Simulation summary

Within rVV10, WMoNb₂V₄Te₁₆ (Amm2, no. 38) (remark: another spin order may be lower) is found to have a magnetic moment per formula unit of 3.62 μB.

Within r2SCAN+U, PdMnK₂F₆ (P4/mmm, no. 123) is found to have a total magnetic moment of 7.0 μB per formula unit.